With r2SCAN+rVV10 shifted to the HSE06 gap, we obtain for PbHgS2 (lead mercury sulfide) (R-3m) a computed absorption threshold measured from the band-gap energy of 0.61 eV, a photon energy hν at the 10 per micron onset of direct absorption of 2.83 eV, a direct absorption coefficient at 589 nm of 0.00 per μm and a photovoltaic efficiency limit of a 0.5 μm film from direct optical transitions of 6.1 %.